First-principles data

Ni₂CaTeO₆ [No. 146] by r2SCAN+U -> shortest Te–O distance 1.94 Å, shortest Ni–O distance 2.01 Å, shortest Ca–O distance 2.23 Å
Pd₄Hf₃P₄ [No. 6] by r2SCAN meta-GGA -> shortest Pd–P distance 2.38 Å, shortest Hf–P distance 2.55 Å
SnNpKCl₆ [No. 163] by r2SCAN+U -> shortest Np–Cl distance 2.77 Å, shortest Sn–Cl distance 2.84 Å, shortest K–Cl distance 3.17 Å
ZnNdAsO [No. 129] by r2SCAN meta-GGA -> shortest Nd–O distance 2.34 Å, shortest Zn–As distance 2.55 Å